DFT results

Formula & Space group & System & Functional & Remark & Result \\
\hline
cubic indium phosphide & F-43m & V$_{In}$-Sn$_{In}$ pair & HSE & Sn_In–v_In(+1) can rearrange into a lower defect; Sn_In–v_In(0) can rearrange into a lower defect; Sn_In–v_In can rearrange into a lower defect & (+/0) charge transition level above the VBM 0.15 eV; (+/0) charge transition level below the CBM 1.20 eV \\
RbLa$_{3}$Te$_{4}$ & P6$_{3}$/mmc & - & Meep, on r²SCAN+rVV10 & - & WGP extinction ratio at 365 nm 11.7 dB; transmittance of the wire-grid polariser at a wavelength of 365 nm 77 % \\
SrTi2F10 & C2/c & - & r²SCAN & - & minimum titanium–fluorine bond distance d$_{min}$ 1.82 angstrom; minimum strontium–fluorine bond distance d$_{min}$ 2.52 angstrom \\
C$_{20}$H$_{24}$F$_{6}$N$_{6}$O$_{2}$Si & P-1 & - & HSE & - & theoretical E$_{g}$ 3.65 eV \\